Simulation summary

Cu2HgGeS2Te2 (Fmm2) by PBEsol+D3(BJ) → cell volume 728.5 Å³, number of formula units Z 4, volume per atom 22.77 Å³
NiPtAl4 (P4/mmm) by LDA → unit-cell volume 94.07 Å³, number of atoms in the cell 6
Ag3BiSe4 (C2/m) by GGA-PBEsol → cell volume (16 atoms) 355.2 Å³
Ca16Al24Cr3O60(SO4) (I-4) by r²SCAN → volume of the conventional unit cell (Z = 2) 3192 Å³
NaIn4Bi3 (P-3m1) by r2SCAN+rVV10 → cell volume V (Z = 1) 278.6 Å³
Sr3Pd2In9 (Immm) by r²SCAN → cell volume V (28 atoms) 714.6 Å³
SrAg2AuGa4 (I4/mmm) by MACE-MPA-0 (machine-learned potential) → cell volume (32 atoms) 697.7 Å³
1T-NbSe2 (P-3m1) by GFN1-xTB (tight binding) → unit cell volume (Z = 1) 51.86 Å³, volume per atom 17.29 Å³
KCa2InBr6 (R3) by B1WC → volume of the conventional unit cell (hexagonal axes, 30 atoms) 1021 Å³
Na2SrIrO4 (I-4m2) by r²SCAN → cell volume (16 atoms) 225.4 Å³
CoAlF5 (Immm) by GGA-PBEsol → volume of the conventional unit cell (14 atoms) 161.4 Å³
Ag2InAlO4 (P-3m1) by HSE → unit cell volume 103.0 Å³, number of formula units Z 1
AlB7P8 (Imm2) by GFN1-xTB (tight binding) → unit cell volume (32 atoms) 527.6 Å³, volume per atom 16.49 Å³
Ru2O2BrF3 (C2) by rev-vdW-DF2 → unit-cell volume 244.6 Å³, number of atoms in the cell 16
Tb6Zr6N11 (Cm) by r²SCAN → conventional cell volume (Z = 2) 640.8 Å³
InAlTe2 (I4/mcm) by GGA-PBEsol → unit-cell volume 461.4 Å³, number of formula units Z 4